DFT (r2SCAN) gives La2Ir2Ag (Immm) a Drude plasma frequency of 3.69 eV, a √⟨v_F²⟩ of 4.38 ×10⁵ m/s, an interconnect figure of merit ρλ of 18.0 ×10⁻¹⁶ Ω m², a ħω_p,min of 3.39 eV, a largest intraband plasma frequency of 4.09 eV and a ρ × λ (best axis) of 14.4 ×10⁻¹⁶ Ω m².
DFT (r2SCAN) predicts that CoAg₃Zn₄ (P4/mmm) has a Drude plasma frequency of 6.32 eV, a √⟨v_F²⟩ of 9.76 ×10⁵ m/s, an interconnect figure of merit ρλ of 12.8 ×10⁻¹⁶ Ω m², a ħω_p,min of 4.33 eV, a largest intraband plasma frequency of 7.11 eV and a ρ × λ (best axis) of 10.4 ×10⁻¹⁶ Ω m².
DFT (r2SCAN) gives CaCu₄Zn₈ (I4/mmm) a Drude plasma frequency of 5.47 eV, a √⟨v_F²⟩ of 7.12 ×10⁵ m/s, an interconnect figure of merit ρλ of 13.0 ×10⁻¹⁶ Ω m², a ħω_p,min of 5.46 eV, a largest intraband plasma frequency of 5.48 eV and a ρ × λ (best axis) of 12.3 ×10⁻¹⁶ Ω m².
DFT (r2SCAN) gives Cu₆Zn₅In (Cmmm) a Drude plasma frequency of 8.52 eV, a √⟨v_F²⟩ of 12.8 ×10⁵ m/s, an interconnect figure of merit ρλ of 8.89 ×10⁻¹⁶ Ω m², a ħω_p,min of 8.36 eV, a largest intraband plasma frequency of 8.76 eV and a ρ × λ (best axis) of 8.44 ×10⁻¹⁶ Ω m².
DFT (r2SCAN) predicts that Ba₄Ag₂N (I4/mmm) has a Drude plasma frequency of 2.25 eV, a √⟨v_F²⟩ of 3.75 ×10⁵ m/s, an interconnect figure of merit ρλ of 38.6 ×10⁻¹⁶ Ω m², a ħω_p,min of 1.63 eV, a largest intraband plasma frequency of 2.51 eV and a ρ × λ (best axis) of 32.8 ×10⁻¹⁶ Ω m².
DFT (r2SCAN) predicts that BaZn₃ (Pmmn) has a Drude plasma frequency of 4.24 eV, a √⟨v_F²⟩ of 5.44 ×10⁵ m/s, an interconnect figure of merit ρλ of 16.5 ×10⁻¹⁶ Ω m², a ħω_p,min of 1.97 eV, a largest intraband plasma frequency of 5.35 eV and a ρ × λ (best axis) of 11.3 ×10⁻¹⁶ Ω m².
DFT (r2SCAN) gives BaIrZn2Ge (P4/mmm) a Drude plasma frequency of 3.16 eV, a √⟨v_F²⟩ of 4.01 ×10⁵ m/s, an interconnect figure of merit ρλ of 21.0 ×10⁻¹⁶ Ω m², a ħω_p,min of 2.92 eV, a largest intraband plasma frequency of 3.58 eV and a ρ × λ (best axis) of 17.9 ×10⁻¹⁶ Ω m².
r2SCAN+rVV10 predicts that TaMo₃Se₂S₆ (Pmm2) has a Drude plasma frequency of 1.63 eV, a √⟨v_F²⟩ of 3.02 ×10⁵ m/s, an interconnect figure of merit ρλ of 56.3 ×10⁻¹⁶ Ω m², a ħω_p,min of 1.00 eV, a largest intraband plasma frequency of 2.14 eV and a ρ × λ (best axis) of 32.0 ×10⁻¹⁶ Ω m².
DFT (r2SCAN) predicts that La₂CuGe₂ (C2/m) has a Drude plasma frequency of 1.32 eV, a √⟨v_F²⟩ of 2.80 ×10⁵ m/s, an interconnect figure of merit ρλ of 89.6 ×10⁻¹⁶ Ω m², a ħω_p,min of 0.98 eV, a largest intraband plasma frequency of 1.57 eV and a ρ × λ (best axis) of 73.3 ×10⁻¹⁶ Ω m².
DFT (r2SCAN) gives LaScZn₁₇ (R3m) a Drude plasma frequency of 4.01 eV, a √⟨v_F²⟩ of 6.68 ×10⁵ m/s, an interconnect figure of merit ρλ of 21.2 ×10⁻¹⁶ Ω m², a ħω_p,min of 3.96 eV, a largest intraband plasma frequency of 4.11 eV and a ρ × λ (best axis) of 21.0 ×10⁻¹⁶ Ω m².
DFT (r2SCAN) gives La₂RuB₁₀ (Pbam) a Drude plasma frequency of 2.16 eV, a √⟨v_F²⟩ of 4.60 ×10⁵ m/s, an interconnect figure of merit ρλ of 50.8 ×10⁻¹⁶ Ω m², a ħω_p,min of 1.93 eV, a largest intraband plasma frequency of 2.49 eV and a ρ × λ (best axis) of 41.9 ×10⁻¹⁶ Ω m².
r2SCAN+rVV10 predicts that Zr₆RuCl₁₅ (Im3̄m) has a Drude plasma frequency of 1.11 eV, a √⟨v_F²⟩ of 1.64 ×10⁵ m/s, an interconnect figure of merit ρλ of 68.5 ×10⁻¹⁶ Ω m² and a degree of spin polarization of the current of -96 %.
DFT (r2SCAN) gives Sr₂CaPd₄Sn₃ (P4̄m2) a Drude plasma frequency of 3.64 eV, a √⟨v_F²⟩ of 4.58 ×10⁵ m/s, an interconnect figure of merit ρλ of 18.1 ×10⁻¹⁶ Ω m², a ħω_p,min of 2.67 eV, a largest intraband plasma frequency of 4.04 eV and a ρ × λ (best axis) of 14.6 ×10⁻¹⁶ Ω m².
DFT (r2SCAN) predicts that Sr₂Ga₂Ge (C2/m) has a Drude plasma frequency of 2.65 eV, a √⟨v_F²⟩ of 5.45 ×10⁵ m/s, an interconnect figure of merit ρλ of 39.2 ×10⁻¹⁶ Ω m², a ħω_p,min of 1.13 eV, a largest intraband plasma frequency of 4.00 eV and a ρ × λ (best axis) of 17.8 ×10⁻¹⁶ Ω m².
DFT (r2SCAN) gives SrPd₂Zn₉ (I4₁/amd) a Drude plasma frequency of 3.79 eV, a √⟨v_F²⟩ of 4.11 ×10⁵ m/s, an interconnect figure of merit ρλ of 15.9 ×10⁻¹⁶ Ω m², a ħω_p,min of 3.69 eV, a largest intraband plasma frequency of 3.84 eV and a ρ × λ (best axis) of 15.5 ×10⁻¹⁶ Ω m².
DFT (r2SCAN) gives ZrRhGa (P6₃/mmc) a Drude plasma frequency of 4.76 eV, a √⟨v_F²⟩ of 4.76 ×10⁵ m/s, an interconnect figure of merit ρλ of 11.5 ×10⁻¹⁶ Ω m², a ħω_p,min of 4.17 eV, a largest intraband plasma frequency of 5.74 eV and a ρ × λ (best axis) of 7.77 ×10⁻¹⁶ Ω m².